DFT results

* Sn0.75Zn0.14In0.11O1.81 glass: r2SCAN with HSE06's shift (remark: a learned potential made the glass) RI at 633 nm 2.092
* amorphous Zn50Si28Ga22 oxide: r2SCAN with HSE06's shift (remark: a learned potential made the glass) RI at 633 nm 1.774
* Zn0.67In0.17W0.16O1.405 glass: r2SCAN with HSE06's shift (remark: a learned potential made the glass) RI at 633 nm 2.051
* In0.74Si0.18Sn0.08O1.63 glass: r2SCAN with HSE06's shift (remark: a learned potential made the glass) RI at 633 nm 2.001
* Zn0.55Si0.26Sn0.19O1.45 glass: r2SCAN with HSE06's shift (remark: a learned potential made the glass) RI at 633 nm 1.848
* amorphous H38Si34N28 at 1.779 g/cm³: r2SCAN with HSE06's shift (remark: a learned potential made the glass; this method failed a lab check: refractive index) RI at 633 nm 1.863
* Zn0.79Mg0.21O glass: r2SCAN with HSE06's shift (remark: a learned potential made the glass) RI at 633 nm 1.991
* Zn0.39Ga0.31In0.25Al0.05O1.305 glass: r2SCAN with HSE06's shift (remark: a learned potential made the glass) RI at 633 nm 1.982